DFT results

HfPdCu (I4mm) / PET-MAD-S 1.6 (machine-learned potential) / cell volume V (6 atoms) 95.77 Å³
half-Heusler TiRhBi / PBEsol / volume of the unit cell (12 atoms) 237.5 Å³